Computed values

HSE06+SOC gives electrons in Mg2Al2Se5 (space group P-3m1) an absolute Seebeck coefficient S(T = 900 K) at doping level N = 1e+18 cm⁻³ of -564 μV K⁻¹, an absolute Seebeck coefficient S(T = 900 K) at doping level N = 1e+19 cm⁻³ of -376 μV K⁻¹, an absolute Seebeck coefficient S(T = 900 K) at doping level N = 1e+20 cm⁻³ of -235 μV K⁻¹ and an absolute Seebeck coefficient S(T = 900 K) at doping level N = 1e+21 cm⁻³ of -115 μV K⁻¹.
r²SCAN+SOC gives electrons in Bi2Sn2Te5 (space group P-3m1) (remark: The undoped crystal's own electrons and holes change the coefficient by 10 μV/K or more up to 10¹⁹ per cm³ at 300 K, up to 10²⁰ at 600 K and up to 10²⁰ at 900 K, and the second set's often at heavier doping and lower temperature too. Those values, of which some even have their sign reversed, hang on the overlap, and on giving electrons and holes the same relaxation time. r2SCAN can close a real gap. HSE06 gives these bands no gap) an absolute Seebeck coefficient S(T = 900 K) at doping level N = 1e+18 cm⁻³ of 95 μV K⁻¹, an absolute Seebeck coefficient S(T = 900 K) at doping level N = 1e+19 cm⁻³ of 89 μV K⁻¹, an absolute Seebeck coefficient S(T = 900 K) at doping level N = 1e+20 cm⁻³ of 21 μV K⁻¹ and an absolute Seebeck coefficient S(T = 900 K) at doping level N = 1e+21 cm⁻³ of -102 μV K⁻¹.